{"compound": "CaAu3Si", "space_group": "I4mm", "method": "PET-OMat-S (machine-learned potential)", "volume of the conventional unit cell [Å³]": 207.9, "number of atoms in the cell": 10}
{"compound": "monoclinic AlGa3In2P6", "space_group": "Cm, no. 8", "method": "MACE-MPA-0 (machine-learned potential)", "cell volume (24 atoms) [Å³]": 545.8, "volume per atom [Å³]": 22.74}
{"compound": "V3As2Se3", "space_group": "P-62m", "method": "SevenNet-0 (machine-learned potential)", "unit cell volume (Z = 1) [Å³]": 146.8}
{"compound": "orthorhombic ScLaO3", "method": "hybrid DFT (HSE06)", "cell volume (Z = 4) [Å³]": 265.0, "volume per atom [Å³]": 13.25}
{"compound": "MgSn3S2Se2", "space_group": "R3m", "method": "DFT (r2SCAN)", "volume of the conventional unit cell (hexagonal axes) [Å³]": 590.4, "number of atoms in the cell": 24, "volume per atom [Å³]": 24.60}
{"compound": "tetragonal Hg4SSe2Te", "space_group": "P4mm, no. 99", "method": "PET-MAD-S 1.6 (machine-learned potential)", "unit cell volume [Å³]": 197.0, "number of formula units Z": 1}
{"compound": "orthorhombic Cu4RbS3", "space_group": "Cmcm, no. 63", "method": "r2SCAN+rVV10", "unit cell volume [Å³]": 605.8, "number of formula units Z": 4, "volume per atom [Å³]": 18.93}
{"compound": "tetragonal gamma-AlLiO2", "method": "SevenNet-l3i5 (machine-learned potential)", "unit-cell volume (16 atoms) [Å³]": 172.9, "volume per atom [Å³]": 10.81}